Computed values

HSE06 hybrid DFT gives Cu2NiSn [P4/mmm] an electronic density of states near the Fermi level (within about 0.2 eV) of 0.295 states/eV per atom and an average Fermi velocity of 10.21 10⁵ m/s.

HISS predicts that Au2Pb3 [No. 194] has a mean atomic volume of 26.8 Å³/atom.

r2SCAN meta-GGA predicts that BaCaAu2Sn2 [No. 164] has a mean Bader effective charge Q_B of Ba of 1.31 e, a mean Bader effective charge Q_B of Ca of 1.38 e, a mean Bader effective charge Q_B of Au of -1.18 e and a mean Bader effective charge Q_B of Sn of -0.17 e.

HSE06 hybrid DFT predicts that RbCrF5 [Pmc21] has a calculated direct gap E_g^dir of 3.39 eV.

r2SCAN meta-GGA predicts that Cr2Pt9Sb [No. 123] has a Sb quadrupolar coupling constant C_Q (absolute value) of 47.5 MHz and a highest-frequency Sb NQR line of 14.3 MHz.

HSE12s predicts that the (100) surface of Ru2CuAl3 [P4/nmm] (6.3 Å film) has an electronic density of states near the Fermi level (within about 0.2 eV) of 0.356 states/eV per atom.

r2SCAN meta-GGA predicts that CaPdZn2Si [Imm2] has a bulk modulus B_0 of 83 GPa.

r2SCAN meta-GGA predicts that Rb3Am(PO4)2 [No. 164] has a conduction-band effective mass of 47.00 m_0.

r2SCAN+rVV10 predicts that BaSr5Te6 [C2/m] (at 300 K) has a lattice thermal conductivity (k_L) of 6.6 W m⁻¹ K⁻¹, an isotopically pure κ_ph of 6.7 W m⁻¹ K⁻¹, a κ_ph with boundary scattering for 100 nm grains of 4.5 W m⁻¹ K⁻¹, a thermal diffusivity due to phonons of 6.2 mm²/s, a volumetric heat capacity at constant volume of 1.07 MJ/(m³ K) and a C_v-weighted anharmonic phonon linewidth as % of frequency of 0.87.

r2SCAN meta-GGA gives Li4Al3Ge3O12I sodalite a root-mean-square displacement of Li along one axis at 0 K of 0.088 Å, a root-mean-square displacement of Al along one axis at 0 K of 0.045 Å, a root-mean-square displacement of Ge along one axis at 0 K of 0.037 Å, a root-mean-square displacement of O along one axis at 0 K of 0.058 Å and a root-mean-square displacement of I along one axis at 0 K of 0.049 Å.

r2SCAN meta-GGA gives MnCu3 [No. 139] a C11 of 177 GPa, a C12 of 116 GPa, a C13 of 112 GPa, a C33 of 181 GPa, a C44 of 96.3 GPa and a C66 of 86.3 GPa.

r2SCAN+rVV10 gives ZnO-Ga2O3-WO3 glass (20.5 mol% Ga2O3 and 13.3 mol% WO3, balance ZnO) (remark: a learned potential made the glass) a density of 5.701 g/cm3, a Young modulus of 85.5 GPa, a mean number of nearest neighbours around a cation of 4.39, a mean nearest-neighbour bond distance of 1.929 Å and a formation energy per atom of -1.85 eV per atom.